PBEsol predicts that Fe1 Re2 Sn3 [Cmmm, orthorhombic] (remark: another spin order may be lower) has a magnetic moment of 2.34 μB/formula unit.

r²SCAN+rVV10 predicts that Mo1 Nb3 W1 [C2/m, monoclinic] has a magnetic moment of 0.00 μB/formula unit.

r2SCAN gives Ga3 Ir2 Pt1 Ti3 [P-62m, hexagonal] a magnetic moment of 0.00 μB/formula unit.

r2SCAN predicts that Fe1 Mn1 V1 Zn1 [F-43m, cubic] (remark: doubtful; another spin order may be lower) has a magnetic moment of 4.04 μB/formula unit.

r2SCAN predicts that Ba2 Cu1 H4 In1 [Amm2, orthorhombic] has a magnetic moment of 0.00 μB/formula unit.

PBEsol predicts that zinc-blende manganese(II) telluride (remark: other calculations of this phase find no net moment) has a magnetic moment of 4.8 μB/formula unit.

r2SCAN predicts that C1 N3 Ti4 [I4/mmm, tetragonal] has a magnetic moment of 0.00 μB/formula unit.

r²SCAN+U predicts that Ca1 Mn4 O8 [C2/m, monoclinic] (remark: the magnetic order is undecided) has a magnetic moment of 14.00 μB/formula unit.

vdW-DF-cx gives FeB (iron monoboride) [Pnma, orthorhombic] a magnetic moment of 1.11 μB/formula unit.

r²SCAN+U predicts that BaTi6O12 [C2/m] has a magnetic moment of 2.00 μB/formula unit.

r2SCAN gives Co1 Ir2 Ni3 [Fddd, orthorhombic] a magnetic moment of 5.31 μB/formula unit.

MS2 predicts that Fe1 Mn1 Ni1 Pt1 [Pmmm, orthorhombic] has a magnetic moment of 0.00 μB/formula unit.

PBE gives K2CrS2 [Immm] a magnetic moment of 0.00 μB/formula unit.

AM05 predicts that MoPt2-type VPt2 has a magnetic moment of 0.00 μB/formula unit.

r²SCAN+D4 gives HfCl [R-3m] a magnetic moment of 0.00 μB/formula unit.

r2SCAN predicts that In2 S3 Se1 Zn1 [P1, triclinic] has a magnetic moment of 0.00 μB/formula unit.